Simulation summary

We ran rev-vdW-DF2 on tin(IV) fluoride in I4/mmm, #139 and found that its cell volume (10 atoms) is 135.3 Å³. We ran DFT (r2SCAN) on Mg2N3V in Cmc2_1, #36 and found that its unit-cell volume is 287.8 Å³ and its number of atoms in the cell is 24. When carbon diselenide in P4_2/mnm, #136 is calculated with r2SCAN+rVV10+SOC, the unit cell volume (6 atoms) is 179.8 Å³ and the volume per atom is 29.97 Å³. We ran DFT-PBE on KScHf2O6 in Amm2 and found that its conventional cell volume (Z = 2) is 280.0 Å³. When Al2LaLuO6 in R32, #155 is calculated with DFT-PBE, the unit cell volume (hexagonal axes) is 323.6 Å³ and the number of atoms in the cell is 30. We ran AM05 on rutile tin dioxide and found that its cell volume (6 atoms) is 75.67 Å³. We ran DFT (LDA) on AgPdZr4 in Cmmm, #65 and found that its volume of the unit cell is 233.9 Å³, its number of atoms in the cell is 12 and its volume per atom is 19.49 Å³. When SrZnF4 in I41/a is calculated with DFT (r2SCAN), the volume of the unit cell (24 atoms) is 345.1 Å³ and the volume per atom is 14.38 Å³.